Within r2SCAN+rVV10, Al19Nb15O66 glass (remark: a learned potential made the glass) is found to have a κ_min (Cahill-Pohl, 300 K) of 1.1 W/m·K, a high-temperature minimum thermal conductivity (Cahill model) of 1.3 W/m·K, a longitudinal sound velocity v_l of 6.04 km s⁻¹ and a shear wave velocity of 3.29 km s⁻¹.
glassy Ge₀.₁₈As₀.₀₅Te₀.₄S₀.₃₇ was studied in r2SCAN+rVV10 (remark: a learned potential made the glass; the alloy has partly unmixed; its conductivities tend to be high), where its κ_min (Cahill-Pohl, 300 K) equals 0.27 W/m·K, its high-temperature minimum thermal conductivity (Cahill model) equals 0.27 W/m·K, its longitudinal sound velocity v_l equals 2.32 km s⁻¹ and its shear wave velocity equals 1.26 km s⁻¹.
glassy In₀.₆₇Ga₀.₁₇Al₀.₁₆O₁.₅ was studied in r2SCAN+rVV10 (remark: a learned potential made the glass), where its κ_min (Cahill-Pohl, 300 K) equals 0.97 W/m·K, its high-temperature minimum thermal conductivity (Cahill model) equals 1.1 W/m·K, its longitudinal sound velocity v_l equals 5.34 km s⁻¹ and its shear wave velocity equals 2.71 km s⁻¹.
Within r2SCAN+rVV10, amorphous Si70Ba20La10 oxynitride with 16% N (remark: a learned potential made the glass) is found to have a κ_min (Cahill-Pohl, 300 K) of 0.91 W/m·K, a high-temperature minimum thermal conductivity (Cahill model) of 1.0 W/m·K, a longitudinal sound velocity v_l of 5.22 km s⁻¹ and a shear wave velocity of 2.84 km s⁻¹.